crystal, symmetry, functional, remark, result
orthorhombic HfBi, #59, r2SCAN+rVV10, -, energy above hull 30 meV/atom; cohesive energy 4.87 eV/atom; states at Fermi level 0.38 per eV per atom; unenhanced Sommerfeld coefficient 1.80 mJ/(mol K²); density 11.98 g/cm³; formation energy with spin-orbit coupling -0.249 eV/atom
orthorhombic Ca₂Ni₂Ge, #43, r²SCAN, -, energy above hull 35 meV/atom; cohesive energy 3.88 eV/atom; states at Fermi level 0.37 per eV per atom; unenhanced Sommerfeld coefficient 4.35 mJ/(mol K²); density 4.71 g/cm³
amorphous TeO2, -, r2SCAN+rVV10, a learned potential made the glass, vibrational entropy at 300 K 2.95 k_B per atom; zero-point energy 60.4 meV/atom
triclinic Zn₂MnSbO₆, #1, r2SCAN+U, -, vibrational entropy (50 K) 11 J/(mol K); vibrational entropy (100 K) 45 J/(mol K); vibrational entropy (200 K) 123 J/(mol K); vibrational entropy (298 K) 192 J/(mol K); vibrational entropy (600 K) 342 J/(mol K); vibrational entropy (1000 K) 464 J/(mol K)
Rb3U2NpS6, C2/m, r2SCAN+rVV10, -, energy above hull 0.0 meV/atom; cohesive energy 4.97 eV/atom; states at Fermi level 0.11 per eV per atom; unenhanced Sommerfeld coefficient 3.1 mJ/(mol K²); density 5.66 g/cm³; formation energy with spin-orbit coupling -1.780 eV/atom
amorphous In54Sn30Zn16 oxide, -, r2SCAN+rVV10, a learned potential made the glass, vibrational entropy at 300 K 2.62 k_B per atom; zero-point energy 62.5 meV/atom
tetragonal Fe₅Co₄, #139, r²SCAN, -, energy above hull 53 meV/atom; cohesive energy 4.85 eV/atom; states at Fermi level 0.43 per eV per atom; unenhanced Sommerfeld coefficient 9.18 mJ/(mol K²); density 8.33 g/cm³
tetragonal ZrRh₅Ga₄, #123, r²SCAN, -, energy above hull 50 meV/atom; cohesive energy 5.19 eV/atom; states at Fermi level 0.34 per eV per atom; unenhanced Sommerfeld coefficient 8.0 mJ/(mol K²); density 10.28 g/cm³
orthorhombic vanadium monosulfide (VS), #63, PBEsol+DMFT, -, electronic heat capacity coefficient γ 5.902 mJ/(mol K²)
monoclinic FrPdTe, #12, r2SCAN+rVV10, -, energy above hull 11 meV/atom; states at Fermi level 0.30 per eV per atom; unenhanced Sommerfeld coefficient 2.13 mJ/(mol K²); density 6.93 g/cm³; formation energy with spin-orbit coupling -0.765 eV/atom
tetragonal Sc₂RuNi, #123, PBEsol+DMFT, -, electronic heat capacity coefficient γ 3.592 mJ/(mol K²)
tetragonal CaY₂In₃, #123, r²SCAN, -, energy above hull 16 meV/atom; cohesive energy 3.51 eV/atom; states at Fermi level 0.57 per eV per atom; unenhanced Sommerfeld coefficient 8.10 mJ/(mol K²); density 5.77 g/cm³